crystal & space group & system & method & remark & result \\
\hline
BaPb$_2$Ti$_2$O$_7$ & R32 & - & r2SCAN & - & n(Ti 3d) per atom summed over filled states 2.1; occupied Ti 3d band center relative to the valence band maximum -2.71 eV; n(O 2p) per atom summed over filled states 4.9; occupied O 2p band center relative to the valence band maximum -2.04 eV \\
Fe$_3$Ni$_{12}$Pd & P4/mmm & - & r2SCAN & - & enthalpy of formation -0.09 eV atom⁻¹ \\
Au$_6$ZnGa & P$\bar{1}$ & - & r2SCAN & - & Au 5d partial density of states at the Fermi level per eV per Au atom 0.079; Zn 3d partial density of states at the Fermi level per eV per Zn atom 0.006; Ga 4s partial density of states at the Fermi level per eV per Ga atom 0.17; Ga 4p partial density of states at the Fermi level per eV per Ga atom 0.29 \\
Ca3In2O6 & Pmc21 & - & r2SCAN & signs depend on the cell's orientation & Pockels tensor component r$_{33}$ -2.55 pm/V; Pockels tensor component r$_{13}$ -0.91 pm/V; Pockels tensor component r$_{23}$ -0.91 pm/V; Pockels tensor component r$_{42}$ -0.13 pm/V; Pockels tensor component r$_{51}$ -0.04 pm/V \\
Y2Te3 & R-3m & self-trapped hole & r2SCAN+rVV10 & no self-trapped carrier was found & energy gain upon self-trapping 0.00 eV \\
CrVSe$_4$ & P$\bar{6}$m2 & - & r2SCAN+rVV10 & - & bulk modulus 40 GPa \\
ThPt$_4$Si & P6/mmm & (11$\bar{2}$3) face & PBEsol & - & surface energy per unit area 1.58 J m⁻² \\
HgInAsSe & R3m & As vacancy (V$_\text{As}$) & r2SCAN+rVV10 with HSE06 band edges & further charges may be stable & (+/3+) thermodynamic transition level above the valence band edge 0.05 eV; (+/3+) thermodynamic transition level below the conduction band edge 0.16 eV \\
ZnO(0001)/PdCoO$_2$ interface & - & - & r2SCAN with HSE06 band edges & this method failed its lab check & n-SBH 1.30 eV; p-SBH 1.20 eV \\
VMnCoGa & P$\bar{4}$3m & - & r2SCAN & - & elastic constant C$_{11}$ 175 GPa; elastic constant C$_{12}$ 56.9 GPa; elastic constant C$_{44}$ 134 GPa \\
LiPtAl$_2$ & Fm$\bar{3}$m & - & r2SCAN & - & crystal density 7.69 g/cm³; E$_{compound}$ − E$_{competing}$ phases -23 meV atom⁻¹; E$_{coh}$ per atom 4.50 eV atom⁻¹; DOS at the Fermi level 0.23 per eV per atom \\
Cu$_2$ZnO$_4$ & Pbcm & - & HSE06 & - & calculated smallest direct gap 1.90 eV; calculated SOC-corrected band gap 1.71 eV \\